Ba5V5O14 [P-3m1] / r²SCAN / unit cell volume (24 atoms) 347.8 Å³
rock-salt RbF [Fm-3m] / r2SCAN+D4 / unit cell volume 177.8 Å³ / number of formula units Z 4